Ge3N8Si3 (space group Pm); PET-OMat-S (machine-learned potential); volume of the conventional unit cell 162.7 Å³; number of formula units Z 1
PbCdTe2 (space group P4/mmm); BEEF-vdW; volume of the conventional unit cell (Z = 2) 247.4 Å³
SeZr2 (space group Cmcm); HSE; volume of the conventional unit cell 259.3 Å³; number of formula units Z 4; volume per atom 21.61 Å³
Pt2S8Se2Sn3 (space group P3m1); optB86b-vdW; volume of the conventional unit cell (Z = 1) 326.0 Å³
BeF4LiNa (space group Pnma); r²SCAN; volume of the conventional unit cell 301.0 Å³; number of formula units Z 4
Fr2I6InLu (space group Fm-3m); SOGGA11; volume of the conventional unit cell 2576 Å³; number of atoms in the cell 40; volume per atom 64.40 Å³
NaO6RhSi2 (space group C2/c); r²SCAN; volume of the conventional unit cell 429.2 Å³; number of formula units Z 4; volume per atom 10.73 Å³
AsGaIn2P2 (space group Imm2); GGA-PBE; volume of the conventional unit cell (12 atoms) 305.4 Å³
LiO8Se2Y (space group I-4); r²SCAN; volume of the conventional unit cell (Z = 2) 277.7 Å³
AgZn4 (space group C2/m); rVV10; volume of the conventional unit cell (10 atoms) 160.1 Å³
CuO4Os (space group Cmmm); r²SCAN; volume of the conventional unit cell 124.4 Å³; number of formula units Z 2; volume per atom 10.37 Å³
Ba2Bi2O7 (space group Imma); MACE-MPA-0 (machine-learned potential); volume of the conventional unit cell 761.0 Å³; number of atoms in the cell 44
ILi (space group Fm-3m); rev-vdW-DF2; volume of the conventional unit cell 211.8 Å³; number of formula units Z 4; volume per atom 26.47 Å³
O4SiZr (space group F-43m); r²SCAN+D3(BJ)-ATM; volume of the conventional unit cell 558.3 Å³; number of atoms in the cell 24
SnSr2 (space group Pnma); r²SCAN; volume of the conventional unit cell 459.6 Å³; number of formula units Z 4
Mg2Pd2Y (space group I4/mmm); PET-OMat-S (machine-learned potential); volume of the conventional unit cell 204.6 Å³; number of formula units Z 2
Fe2V3W (space group Cmmm); r²SCAN; volume of the conventional unit cell 318.5 Å³; number of formula units Z 4
O3Sc2 (space group R-3c); GGA-PBEsol; volume of the conventional unit cell (hexagonal axes, Z = 6) 347.2 Å³; volume per atom 11.57 Å³
LaNbO6Ti (space group P312); r²SCAN; volume of the conventional unit cell 121.6 Å³; number of atoms in the cell 9
DyHo2Li3Te6 (space group C2/m); r²SCAN+rVV10; volume of the conventional unit cell 673.9 Å³; number of atoms in the cell 24
AcTe (space group Pm-3m); GGA-PBE; volume of the conventional unit cell 67.42 Å³; number of atoms in the cell 2
ordered SnS0.2Te0.8 (space group I4/mmm); vdW-DF-C09; volume of the conventional unit cell 612.1 Å³; number of atoms in the cell 20
VIOF6 (space group P-1); r²SCAN+D4; volume of the conventional unit cell 293.4 Å³; number of formula units Z 2; volume per atom 16.30 Å³
antimonselite (Sb2Se3); r²SCAN+rVV10; volume of the conventional unit cell 556.0 Å³; number of atoms in the cell 20